First-principles data

We ran r2SCAN+U+rVV10 on monoclinic K3Na3CrBr8 (C2/m) and found that its Curie temperature is 2.0 K, its mean field temperature is 2.8 K, its Curie Weiss temperature is 2.8 K and its magnon bandwidth is 0.79 meV.